[HSE06] BaNb2O6 (Pbam), Cl on O's site, site 4h at 0.2 0.54 0.5 (remark: further charges may be stable): (0/1+) donor level above the valence band = 3.66 eV, (0/1+) donor level below the conduction band = 0.41 eV
[HSE06] tetragonal BaAgTeF (P4/nmm, tetragonal), v_Te defect (remark: further charges may be stable): (0/2+) transition level above the valence band = 0.49 eV, (0/2+) transition level below the conduction band = 2.03 eV, (1-/0) acceptor level above the valence band = 2.22 eV, (1-/0) acceptor level below the conduction band = 0.30 eV, (2-/1-) double acceptor level above the valence band = 2.31 eV, (2-/1-) double acceptor level below the conduction band = 0.21 eV
[r²SCAN] alpha-quartz SiO2 (P3221), Ge on Si's site next to Ge on Si's site (remark: Ge_Si–Ge_Si(-2) has rearranged away from the named sites; some electrons of Ge_Si–Ge_Si(-2) may be the host's own; the host may rearrange around Ge_Si–Ge_Si(-2)): (2-/0) transition level above the valence band = 6.06 eV
[r2SCAN with HSE06 band edges] GaAl2P3 (Cc), interstitial Al (remark: further charges may be stable): (0/1+) donor level above the valence band = 2.24 eV, (0/1+) donor level below the conduction band = 0.05 eV
[r2SCAN with HSE06 band edges] orthorhombic Na2LuMoO4(PO4) (Ibca, orthorhombic), O_i defect: (2-/1-) double acceptor level above the valence band = 3.48 eV, (2-/1-) double acceptor level below the conduction band = 2.23 eV
[r²SCAN] alpha-Al2O3 (R-3c), C on Al's site next to interstitial H (remark: C_Al–H_i(+2) may not be converged): (0/2+) transition level above the valence band = 2.53 eV
[HSE06] double perovskite lanthanum zinc titanate, Ho_La defect (remark: 4f levels left out): (0/2+) transition level above the valence band = 0.44 eV, (0/2+) transition level below the conduction band = 4.25 eV
[HSE06] ScAl3N4 (Cm), Al on N's site, site 2a at 0.3 0 0.29 (remark: further charges may be stable): (0/4+) transition level above the valence band = 2.95 eV, (0/4+) transition level below the conduction band = 2.07 eV, (1-/0) acceptor level above the valence band = 3.36 eV, (1-/0) acceptor level below the conduction band = 1.67 eV, (2-/1-) double acceptor level above the valence band = 3.96 eV, (2-/1-) double acceptor level below the conduction band = 1.06 eV
[HSE06] Cu2MgTiS4 (I-42m), Zn on Cu's site (remark: further charges may be stable): (0/1+) donor level above the valence band = 1.39 eV, (0/1+) donor level below the conduction band = 0.56 eV
[HSE06] triclinic Ge8Se7S (P-1, triclinic), v_Se defect, Wyckoff site 2i, x = 0.39, y = 0.41, z = 0.65 (remark: further charges may be stable): (0/2+) transition level above the valence band = 0.56 eV, (0/2+) transition level below the conduction band = 0.87 eV
[r2SCAN with HSE06 band edges] tetragonal SnGeO4 (I4_1md, tetragonal), Sb_Ge defect (remark: further charges may be stable): (0/1+) donor level above the valence band = 3.04 eV, (0/1+) donor level below the conduction band = 0.01 eV
[HSE06] 2H-tungsten diselenide, La_W defect (remark: further charges may be stable): (1-/0) acceptor level above the valence band = 0.44 eV, (1-/0) acceptor level below the conduction band = 1.08 eV, (2-/1-) double acceptor level above the valence band = 0.90 eV, (2-/1-) double acceptor level below the conduction band = 0.62 eV
[DD-RSH-CAM] orthorhombic Bi4Se3S3 (Pmc2_1, orthorhombic), Pb_Bi defect, 2a (0, 0.09, 0): (1-/1+) transition level above the valence band = 0.41 eV, (1-/1+) transition level below the conduction band = 1.21 eV
[r2SCAN with HSE06 band edges] tetragonal Ga3AlP4 (I-42m, tetragonal), v_P defect (remark: further charges may be stable): (1+/3+) transition level above the valence band = 0.16 eV, (1+/3+) transition level below the conduction band = 2.13 eV, (0/1+) donor level above the valence band = 1.29 eV, (0/1+) donor level below the conduction band = 0.99 eV, (1-/0) acceptor level above the valence band = 1.31 eV, (1-/0) acceptor level below the conduction band = 0.98 eV
[r2SCAN with HSE06 band edges] tetragonal strontium gallium tantalate (I4/m, tetragonal), H_i defect (remark: further charges may be stable): (1-/1+) transition level above the valence band = 3.97 eV, (1-/1+) transition level below the conduction band = 1.69 eV
[r2SCAN with HSE06 band edges] orthorhombic Sr2ZrO4 (Pbam, orthorhombic), Cl_O defect, at (x, y, z) = (0.21, 0.05, 0), Wyckoff 4g (remark: further charges may be stable): (0/1+) donor level above the valence band = 4.51 eV, (0/1+) donor level below the conduction band = 0.60 eV
[HSE06] orthorhombic germanium diselenide (Fdd2, orthorhombic), Br_Se defect, crystallographic site 16b, atomic coordinates (0.09, 0.23, 0.09): (0/1+) donor level above the valence band = 1.45 eV, (0/1+) donor level below the conduction band = 1.04 eV, (1-/0) acceptor level above the valence band = 1.55 eV, (1-/0) acceptor level below the conduction band = 0.93 eV
[r2SCAN with HSE06 band edges] monoclinic bismuth oxide (P2_1/c, monoclinic), N_O defect, at (0.22, 0.05, 0.34) on a 4e lattice site (remark: further charges may be stable): (1-/3+) transition level above the valence band = 1.07 eV, (1-/3+) transition level below the conduction band = 2.27 eV
[DD-RSH-CAM] triclinic CdCON2H4Cl2 (P-1, triclinic), v_O defect (remark: further charges may be stable): (0/2+) transition level above the valence band = 2.75 eV, (0/2+) transition level below the conduction band = 4.61 eV
[DD-RSH-CAM] Sr6Y2Al4O15 (C2), O vacancy, site 4c at 0.07 0.61 0.69 (remark: further charges may be stable; From another starting structure this defect rearranged the whole cell, so a lower form exists, its energies are upper limits, and its levels may be wrong): (1+/2+) double donor level above the valence band = 4.16 eV, (1+/2+) double donor level below the conduction band = 3.31 eV, (0/1+) donor level above the valence band = 4.88 eV, (0/1+) donor level below the conduction band = 2.59 eV
[r2SCAN with HSE06 band edges] tetragonal MgHgSi2P4 (I-4, tetragonal), H_i defect: (1-/1+) transition level above the valence band = 1.54 eV, (1-/1+) transition level below the conduction band = 0.66 eV
[r2SCAN with HSE06 band edges] tetragonal Ti2FePtSb2 (I-42d, tetragonal), v_Ti defect: (3-/2-) triple acceptor level above the valence band = 0.97 eV, (3-/2-) triple acceptor level below the conduction band = 0.63 eV
[HSE06] rhombohedral GST124, v_Sb defect: (1-/0) acceptor level above the valence band = 0.00 eV, (2-/1-) double acceptor level above the valence band = 0.00 eV, (3-/2-) triple acceptor level above the valence band = 0.00 eV
[r2SCAN with HSE06 band edges] monoclinic yttrium oxide, N_O defect, 2a (0, 0, 0) (remark: further charges may be stable): (0/3+) transition level above the valence band = 1.33 eV, (0/3+) transition level below the conduction band = 4.27 eV, (1-/0) acceptor level above the valence band = 2.06 eV, (1-/0) acceptor level below the conduction band = 3.54 eV
[r²SCAN] monoclinic hafnium oxide, In_Hf–F_i complex (remark: In_Hf–F_i(0) can rearrange into a lower defect; the host may rearrange around In_Hf–F_i(0); In_Hf–F_i can rearrange into a lower defect): (2-/0) transition level above the valence band = 1.00 eV
[r2SCAN+rVV10 with HSE06 band edges] tetragonal Sr4As2O (I4/mmm, tetragonal), v_Sr defect, 4c lattice site at (0, 0.5, 0) in reduced coordinates (remark: further charges may be stable): (2-/1-) double acceptor level above the valence band = 0.42 eV, (2-/1-) double acceptor level below the conduction band = 1.41 eV
[r²SCAN] monoclinic ZrO2 (P21/c), C on O's site next to interstitial F (remark: C_O–F_i(-1) can rearrange into a lower defect; the host may rearrange around C_O–F_i(-1); C_O–F_i can rearrange into a lower defect): (3-/1-) transition level above the valence band = 2.90 eV
[r2SCAN+rVV10 with HSE06 band edges] hexagonal Rb2Se2 (P-62m, hexagonal), H_i defect (remark: further charges may be stable): (1-/0) acceptor level above the valence band = 0.97 eV, (1-/0) acceptor level below the conduction band = 0.90 eV
[DD-RSH-CAM] tetragonal silver orthosilicate (P4_2/n, tetragonal), C_O defect (remark: further charges may be stable): (0/2+) transition level above the valence band = 1.05 eV, (0/2+) transition level below the conduction band = 1.46 eV, (1-/0) acceptor level above the valence band = 1.80 eV, (1-/0) acceptor level below the conduction band = 0.72 eV
[r2SCAN with HSE06 band edges] rhombohedral yttrium oxyfluoride (R-3m, rhombohedral), Ta_i defect (remark: further charges may be stable): (3+/5+) transition level above the valence band = 2.40 eV, (3+/5+) transition level below the conduction band = 4.24 eV, (2+/3+) triple donor level above the valence band = 3.56 eV, (2+/3+) triple donor level below the conduction band = 3.08 eV, (1+/2+) double donor level above the valence band = 3.90 eV, (1+/2+) double donor level below the conduction band = 2.74 eV
[HSE06] gallium phosphide, Zn_Ga–v_Ga complex (remark: Zn_Ga–v_Ga can rearrange into a lower defect): (4-/3-) transition level above the valence band = 1.70 eV, (4-/3-) transition level below the conduction band = 0.54 eV
[HSE06] Föppl-structure lithium peroxide, H_i defect: (0/1+) donor level above the valence band = 0.50 eV, (0/1+) donor level below the conduction band = 3.94 eV, (1-/0) acceptor level above the valence band = 1.18 eV, (1-/0) acceptor level below the conduction band = 3.25 eV